DFT results

Formula & Space group & Theory & Remark & Result \\
\hline
monoclinic Ba3AsN & C2/m & r2SCAN + SOC & - & intrinsic S(600 K) along the σ_max axis 558 μV/K; intrinsic S(900 K) along the σ_max axis -380 μV/K; intrinsic thermopower along the second most conductive direction at 600 K -491 μV/K; intrinsic thermopower along the second most conductive direction at 900 K 183 μV/K; S (undoped, third-best conducting axis, 900 K) -108 μV/K \\
hexagonal MoW3Se8 & P-6m2 & r2SCAN + SOC & The undoped crystal's own electrons and holes change the coefficient by 10 μV/K or more up to 10¹⁸ per cm³ at 900 K, and the second set's often at heavier doping and lower temperature too. Those values hang on the gap, and on giving electrons and holes the same relaxation time. r2SCAN usually makes a gap too narrow. HSE06 gives these bands a gap of 1.30 eV & a-axis Seebeck coefficient α_a (undoped, T = 600 K) -67 μV/K; a-axis Seebeck coefficient α_a (undoped, T = 900 K) 5 μV/K \\